Simulation summary

Within r²SCAN+U+V (U and V by linear response), RbReN3Cl5 (Immm, #71) (element: Re) is found to have a maximum atomic moment m_max within r²SCAN+U+V of 1.19 Bohr magnetons.

α-FeF3 (element: Fe) was studied in r²SCAN+U+V (U and V by linear response), where its maximum atomic moment m_max within r²SCAN+U+V equals 4.10 Bohr magnetons.

Rb2MnPdF6 (P4/mmm, #123) (element: Pd) was studied in r²SCAN+U+V (U and V by linear response), where its maximum atomic moment m_max within r²SCAN+U+V equals 4.22 Bohr magnetons.

Within r²SCAN+U+V (U and V by linear response), VOF (P41212, #92) (element: V) is found to have a maximum atomic moment m_max within r²SCAN+U+V of 1.54 Bohr magnetons.